Crystal	Space group	Theory	Lowest optical phonon at the zone centre (negative if imaginary) [cm⁻¹]
ordered ZnS0.5Te0.5	I-42d, #122	DFT-PBEsol	65.85